First-principles data

Calculations on ordered In0.5Al0.5P0.5As0.5 (space group P222_1) with PET-OMAD-S (machine-learned potential) yield a wavenumber of the lowest-lying optical phonon at the Brillouin zone centre (negative if imaginary) of 46.10 cm-1, an average linear thermal expansion coefficient at 300 K of 3.294 10⁻⁶/K, a Grüneisen parameter at 300 K of 0.425, a constant-pressure heat capacity at 300 K of 44.88 J/(mol K) and a standard entropy at 298.15 K of 61.48 J/(mol K).
With DFT (PBEsol), we obtain for BeCd2STe2 (space group Cm) a wavenumber of the lowest-lying optical phonon at the Brillouin zone centre (negative if imaginary) of 45.52 cm-1, an average linear thermal expansion coefficient at 300 K of 6.331 10⁻⁶/K, a Grüneisen parameter at 300 K of 0.699, a constant-pressure heat capacity at 300 K of 137.22 J/(mol K) and a standard entropy at 298.15 K of 222.90 J/(mol K).
With DFT (r2SCAN), we obtain for AlCuPt2 (space group P4/mmm) a wavenumber of the lowest-lying optical phonon at the Brillouin zone centre (negative if imaginary) of 97.43 cm-1, an average linear thermal expansion coefficient at 300 K of 9.934 10⁻⁶/K, a Grüneisen parameter at 300 K of 2.303, a constant-pressure heat capacity at 300 K of 96.20 J/(mol K) and a standard entropy at 298.15 K of 136.88 J/(mol K).
Calculations on C6GeSi5 (space group Pmm2) with PET-OMAD-S (machine-learned potential) yield a wavenumber of the lowest-lying optical phonon at the Brillouin zone centre (negative if imaginary) of 166.9 cm-1, an average linear thermal expansion coefficient at 300 K of 2.518 10⁻⁶/K, a Grüneisen parameter at 300 K of 0.701, a constant-pressure heat capacity at 300 K of 171.2 J/(mol K) and a standard entropy at 298.15 K of 119.71 J/(mol K).
With DFT (PBEsol), we obtain for Ba2S3Sr (space group P-3m1) a wavenumber of the lowest-lying optical phonon at the Brillouin zone centre (negative if imaginary) of 67.41 cm-1, an average linear thermal expansion coefficient at 300 K of 12.98 10⁻⁶/K, a basal-plane linear expansion coefficient α⊥ at 300 K of 13.07 10⁻⁶/K, a linear thermal expansion coefficient parallel to the c axis at 300 K of 12.79 10⁻⁶/K, a Grüneisen parameter at 300 K of 1.427 and a constant-pressure heat capacity at 300 K of 145.92 J/(mol K).
Calculations on As2Cd (space group I4_122) (pressurized to 3 GPa) with PET-OMAD-S (machine-learned potential) yield a wavenumber of the lowest-lying optical phonon at the Brillouin zone centre (negative if imaginary) of 41.31 cm-1, an average linear thermal expansion coefficient at 300 K of 3.898 10⁻⁶/K, a Grüneisen parameter at 300 K of 0.380, a constant-pressure heat capacity at 300 K of 71.25 J/(mol K) and a standard entropy at 298.15 K of 119.73 J/(mol K).
Calculations on AlGa2N3 (space group Imm2) with DFT (PBEsol) yield a wavenumber of the lowest-lying optical phonon at the Brillouin zone centre (negative if imaginary) of 174.3 cm-1, an average linear thermal expansion coefficient at 300 K of 3.573 10⁻⁶/K, a Grüneisen parameter at 300 K of 0.815, a constant-pressure heat capacity at 300 K of 101.82 J/(mol K) and a standard entropy at 298.15 K of 86.52 J/(mol K).
With DFT (r2SCAN), we obtain for Sr3S2Se (space group P-3m1) a wavenumber of the lowest-lying optical phonon at the Brillouin zone centre (negative if imaginary) of 84.18 cm-1, an average linear thermal expansion coefficient at 300 K of 13.20 10⁻⁶/K, a basal-plane linear expansion coefficient α⊥ at 300 K of 13.23 10⁻⁶/K, a linear thermal expansion coefficient parallel to the c axis at 300 K of 13.13 10⁻⁶/K, a Grüneisen parameter at 300 K of 1.425 and a constant-pressure heat capacity at 300 K of 145.50 J/(mol K).
With DFT (r2SCAN), we obtain for RhRu (space group P-6m2) a wavenumber of the lowest-lying optical phonon at the Brillouin zone centre (negative if imaginary) of 173.2 cm-1, an average linear thermal expansion coefficient at 300 K of 7.117 10⁻⁶/K, a basal-plane linear expansion coefficient α⊥ at 300 K of 6.806 10⁻⁶/K, a linear thermal expansion coefficient parallel to the c axis at 300 K of 7.739 10⁻⁶/K, a Grüneisen parameter at 300 K of 2.286 and a constant-pressure heat capacity at 300 K of 48.76 J/(mol K).
Calculations on C15 Cr2Nb with DFT (PBEsol) yield a wavenumber of the lowest-lying optical phonon at the Brillouin zone centre (negative if imaginary) of 195.5 cm-1, an average linear thermal expansion coefficient at 300 K of 5.537 10⁻⁶/K, a Grüneisen parameter at 300 K of 1.423, a constant-pressure heat capacity at 300 K of 70.92 J/(mol K) and a standard entropy at 298.15 K of 82.44 J/(mol K). In the lab, Cr2Nb (Fd-3m) shows a heat capacity of 17.464 cal/(mol K) (298 K) and a standard entropy of 19.97 cal/(mol K) (298 K).
Calculations on BiIn2Sb (space group I-42d) with PET-OMAD-S (machine-learned potential) yield a wavenumber of the lowest-lying optical phonon at the Brillouin zone centre (negative if imaginary) of 30.03 cm-1, an average linear thermal expansion coefficient at 300 K of 3.962 10⁻⁶/K, a Grüneisen parameter at 300 K of 0.390, a constant-pressure heat capacity at 300 K of 97.40 J/(mol K) and a standard entropy at 298.15 K of 189.96 J/(mol K).
Calculations on CdZnO2 (space group P-4m2) with PET-OMAD-S (machine-learned potential) yield a wavenumber of the lowest-lying optical phonon at the Brillouin zone centre (negative if imaginary) of 93.87 cm-1, an average linear thermal expansion coefficient at 300 K of 2.956 10⁻⁶/K, a Grüneisen parameter at 300 K of 0.429, a constant-pressure heat capacity at 300 K of 83.48 J/(mol K) and a standard entropy at 298.15 K of 105.24 J/(mol K).